| compound | symmetry | theory | result |
|---|---|---|---|
| lanthanum heptatantalate (LaTa$_7$O$_{19}$) | P$\bar{6}$c2 | r2SCAN | unit-cell volume (Z = 2) 676.1 Å³ |
| MgGa$_2$Te$_2$Se$_2$ | C2 | r2SCAN | unit-cell volume 407.6 Å³; number of formula units Z 2; volume per atom 29.11 Å³ |
| Cs$_2$K$_2$CuCdSnAs | Pmma | r2SCAN | unit-cell volume (16 atoms) 590.9 Å³ |
| BeCd$_3$Te$_4$ | I$\bar{4}$2m | HSE06 | unit-cell volume 503.9 Å³; number of formula units Z 2 |
| C$_2$H$_2$N$_2$Se | Pnma | r2SCAN+rVV10 | unit-cell volume (28 atoms) 418.8 Å³; volume per atom 14.96 Å³ |
| Mo$_3$InS$_3$ | P6$_3$/m | PET-OMAD-S (machine-learned potential) | unit-cell volume 266.0 Å³; number of atoms in the cell 14 |
| PtIrCu2 | R3m | optB88-vdW | unit-cell volume (hexagonal axes, Z = 3) 165.6 Å³ |
| Ga$_2$SeS | P$\bar{6}$m2 | r2SCAN+D4 | unit-cell volume 185.1 Å³; number of formula units Z 2; volume per atom 23.14 Å³ |
| MgSnO$_2$ | P4mm | LDA | unit-cell volume 66.90 Å³; number of formula units Z 1 |
| PbCd$_3$Se$_3$S | Cm | SevenNet-0+D3(BJ) (machine-learned potential) | unit-cell volume 478.8 Å³; number of atoms in the cell 16; volume per atom 29.93 Å³ |
| Fe2Rh5Ge | Pbam | r2SCAN | unit-cell volume 217.8 Å³; number of formula units Z 2 |
| CaMg$_3$As$_2$N$_6$ | P1 | r2SCAN | unit-cell volume 152.6 Å³; number of formula units Z 1 |